We ran GGA-PBE on tetragonal PbTiO<sub>3</sub> (remark: doubtful: it relaxed to a cell whose proportions differ from the given one's by over 8%) and found that its unit cell volume (5 atoms) is 70.24 Å³.

When SrAuGe3 (space group I4mm) is calculated with WC, the cell volume is 214.5 Å³ and the number of atoms in the cell is 10.

When In<sub>3</sub>BN<sub>2</sub>P<sub>2</sub> (space group P-4m2) is calculated with LDA, the unit-cell volume is 128.4 Å³ and the number of formula units Z is 1.

When HfCu intermetallic (space group P4/nmm) is calculated with r²SCAN, the unit cell volume is 66.72 Å³ and the number of atoms in the cell is 4.

We ran r²SCAN on Bi2MgHgS5 (space group C2/m) and found that its unit cell volume (36 atoms) is 873.7 Å³.

We ran HSE on Mg3RuGa3Ge2 (space group P-62m) and found that its volume of the unit cell is 155.3 Å³ and its number of atoms in the cell is 9.

We ran vdW-DF-cx on Sn<sub>3</sub>Pb<sub>5</sub> intermetallic (space group P-43m) and found that its cell volume V is 313.0 Å³ and its number of formula units Z is 1.

We ran SevenNet-l3i5 (machine-learned potential) on BaLaFe<sub>4</sub>O<sub>7</sub> (barium lanthanum iron oxide) (space group I-4) and found that its volume of the unit cell (Z = 2) is 398.6 Å³ and its volume per atom is 15.33 Å³.

When CaZrIr<sub>4</sub>Si<sub>4</sub> (calcium zirconium iridium silicide) (space group P4/mmm) is calculated with r²SCAN, the cell volume is 160.2 Å³ and the number of formula units Z is 1.

When CrCo<sub>8</sub> intermetallic (space group I4/mmm) is calculated with GGA-PBEsol (remark: doubtful), the volume of the conventional unit cell (18 atoms) is 186.5 Å³.

We ran SevenNet-0 (machine-learned potential) on AgSnSb (silver tin antimonide) (space group F-43m) and found that its cell volume is 321.6 Å³, its number of atoms in the cell is 12 and its volume per atom is 26.80 Å³.

When CsNa4PbSb (space group R3m) is calculated with r²SCAN, the cell volume V (hexagonal axes) is 743.2 Å³ and the number of formula units Z is 3.

When Ge<sub>3</sub>Si<sub>5</sub>C<sub>4</sub> (space group Pm) is calculated with MACE-MPA-0 (machine-learned potential) (remark: doubtful: it relaxed to a cell whose proportions differ from the given one's by over 8%), the volume of the unit cell (12 atoms) is 165.4 Å³.

We ran r²SCAN on KGdS<sub>4</sub> (potassium gadolinium sulfide) (space group P4/nbm) and found that its conventional cell volume is 283.2 Å³ and its number of atoms in the cell is 12.

When KBeMnF6 (space group C2/c) is calculated with HSE, the conventional cell volume is 509.4 Å³ and the number of atoms in the cell is 36.

When Zr<sub>2</sub>Ni<sub>2</sub>GeSb (space group I-42d) is calculated with r²SCAN+rVV10, the unit-cell volume (Z = 4) is 425.8 Å³.

When SrBaHf₂O₆ (space group Fm3̄m) is calculated with GGA-PBE, the unit cell volume (40 atoms) is 578.7 Å³.

When NiFe intermetallic (space group Fmmm) is calculated with GGA-PBEsol, the conventional cell volume (32 atoms) is 345.7 Å³ and the volume per atom is 10.80 Å³.

When Mg3GeO (space group Pm-3m) is calculated with GGA-PBEsol, the cell volume V is 74.51 Å³ and the number of formula units Z is 1.

When TiS (titanium sulfide) (space group I4<sub>1</sub>md) is calculated with CHGNet 0.3.0 (machine-learned potential), the unit-cell volume is 118.9 Å³ and the number of formula units Z is 4.

We ran r²SCAN on Tl<sub>5</sub>Cd<sub>2</sub>F<sub>13</sub> (thallium cadmium fluoride) (space group I4/mmm) and found that its unit cell volume (Z = 2) is 642.0 Å³.

We ran r²SCAN+rVV10 on KAgHoCl<sub>5</sub> (potassium silver holmium chloride) (space group C2/c) and found that its unit-cell volume (32 atoms) is 903.7 Å³.

When GaSi<sub>2</sub>Te<sub>6</sub> (space group C2/c) is calculated with r²SCAN+rVV10, the unit cell volume (Z = 4) is 1171 Å³.

We ran r²SCAN+U on Sr2Co(BO3)2 (space group C2/m) and found that its unit-cell volume is 251.5 Å³ and its number of atoms in the cell is 22.

We ran WC on rock-salt PbTe and found that its cell volume V (8 atoms) is 266.0 Å³.

We ran r²SCAN+D3(BJ) on NbPtS<sub>2</sub>Se<sub>2</sub> (space group P2/m) and found that its volume of the conventional unit cell is 128.4 Å³ and its number of formula units Z is 1.

We ran PET-OMat-S (machine-learned potential) on ScMn<sub>2</sub>Si<sub>2</sub> (scandium manganese silicide) (space group I4/mmm) and found that its volume of the conventional unit cell (10 atoms) is 146.2 Å³.

We ran PBE+D3(BJ) on ZrTiSn<sub>3</sub>Se<sub>10</sub> (zirconium titanium tin selenide) (space group Cm) and found that its unit cell volume (30 atoms) is 733.5 Å³.

When Ba3SrCa4Sn4 (space group Pm) is calculated with r²SCAN, the volume of the unit cell is 449.0 Å³, the number of formula units Z is 1 and the volume per atom is 37.42 Å³.

We ran HSE on CuInSnTe<sub>4</sub> (copper indium tin telluride) (space group I-4) and found that its cell volume V (14 atoms) is 472.8 Å³.

We ran r²SCAN on MgPdZn<sub>2</sub> intermetallic (space group F-43m) and found that its unit cell volume is 238.9 Å³ and its number of atoms in the cell is 16.

When NiGe (nickel germanide) (space group F-43m) is calculated with MACE-MPA-0 (machine-learned potential), the cell volume is 154.6 Å³, the number of atoms in the cell is 8 and the volume per atom is 19.33 Å³.